Calculated properties

Ag2MnSiS4 (I-42m, #121)
functional: r2SCAN and HSE06
largest shear thickness coupling k2: 4.4 %
largest clamped film e31f: 0.31 C/m²
largest harvesting figure: 1.4 GPa

K6HgBr8 (R-3, #148)
functional: r2SCAN+rVV10
energy above hull: 40 meV/atom
cohesive energy: 2.87 eV/atom
density: 3.57 g/cm³
formation energy with spin-orbit coupling: -1.659 eV/atom

Ba2BiSbO6 (C2/m, #12)
functional: DFT-r2SCAN
highest phonon frequency: 688 cm-1
mean phonon frequency: 258 cm-1
Debye temperature of the mean phonon frequency: 495 K
widest phonon gap: 54 cm-1
zero point energy: 47.9 meV/atom
isochoric specific heat at 298 K: 0.303 J/(g K)

SrInGa (C2/m)
functional: DFT-r2SCAN
plasma frequency: 2.80 eV
rms Fermi velocity: 5.80 ×10⁵ m/s
resistivity times mean free path: 39.2 ×10⁻¹⁶ Ω m²
lowest plasma frequency: 2.26 eV
highest plasma frequency: 3.29 eV
resistivity times mean free path along best axis: 29.9 ×10⁻¹⁶ Ω m²

ScPdZn3 (Pm-3m, #221)
functional: DFT-r2SCAN
absorption of a small sphere in water (400 to 700 nm): 26 μm²/μm³
absorption of a small sphere in water (700 to 1350 nm): 4.0 μm²/μm³

CdNiO2 (R-3m, #166)
functional: r2SCAN+U
largest atomic moment: 1.70 μB
magnetisation: 0.00 T
lead of parallel spins over the best other order: -5.3 meV per magnetic atom

Cs4Ge2Cl4IBr3 (Amm2, #38)
functional: DFT-HSE06
remark: doubtful: the k-mesh, or the interpolation on it, may be too coarse
onset of strong absorption (10 per μm): 2.586 eV
reflectance at 589 nm: 14.05 %
refractive index at 589 nm: 2.199
extinction coefficient at 589 nm: 0.000

Li3AcAs2 (P-3m1, #164)
functional: DFT-r2SCAN
computed smallest direct gap: 1.287 eV

TbSn3Bi5 (P3m1, #156), without spin polarization
functional: r2SCAN+rVV10
density: 8.29 g/cm³
states at Fermi level: 0.164 per eV per atom

CsHg2TlTe3Se (P1, #1)
functional: DFT-PBEsol
Poisson's ratio (Hill average): 0.290
longitudinal speed of sound in a polycrystal: 1.801 km/s
transverse speed of sound in a polycrystal: 0.979 km/s
elastic Debye temperature: 96.86 K

MgTi5O10 (P2_1/m, #11)
functional: DFT-r2SCAN
volume: 11.5 Å³/atom

Cu3VS3Te (R3m, #160)
functional: DFT-r2SCAN
lowest optical phonon at the zone centre (negative if imaginary): 82.90 cm⁻¹

1T-PdTe2 (0001)/hexagonal CaAgP (10-10)
functional: r2SCAN+rVV10
remark: this method failed a lab check: work of separation
work of separation: 1.35 J/m²

rutile VO2, (100)-oriented surface, outermost layer O, subsurface V
functional: DFT-r2SCAN
work function: 6.05 eV
experiment: VO2 (P21/c): work function 4.81 eV

SrAl2SiS6 (C2/c)
functional: r2SCAN+rVV10
mean electron mass: 1.10 m_e

BaLaMn2S5 (P4/mmm, #123)
functional: DFT-r2SCAN
volume: 23.0 Å³/atom

Ta2MnFe3 (P6_3/mmc, #194)
functional: DFT-r2SCAN
density: 11.97 g/cm³
energy above competing phases: 26 meV/atom
cohesive energy: 5.60 eV/atom
states at Fermi level: 0.76 per eV per atom

Ti4CuZn (P4/mmm, #123)
functional: DFT-HSE06
energy of formation: -0.14 eV/atom

SrAu2Te2 (I4/mmm)
functional: DFT-PBEsol
remark: without LO-TO splitting
top optical phonon: 129 cm-1

TaTi2Ru3 (P4/mmm, #123)
functional: DFT-r2SCAN
energy of formation: -0.70 eV/atom

YZn2Ga2 (I4/mmm, #139)
functional: vdW-DF3-opt2
volume: 17.8 Å³/atom

Sc3RuRh2 (P4/mmm)
functional: DFT-r2SCAN
reflectance (450 nm): 36 %
reflectance (550 nm): 39 %
reflectance (633 nm): 54 %
reflectance (650 nm): 56 %

YGa4AlN6 (P3m1)
functional: DFT-r2SCAN
remark: without LO-TO splitting
top optical phonon: 781 cm-1

LiCa2SiN3 (P2_1/c, #14)
functional: DFT-r2SCAN
bulk over shear modulus: 1.74
longitudinal sound speed: 6.85 km/s
transverse sound speed: 3.91 km/s
mean sound speed: 4.34 km/s
Debye temperature: 556 K
minimum lattice thermal conductivity: 1.5 W/(m K)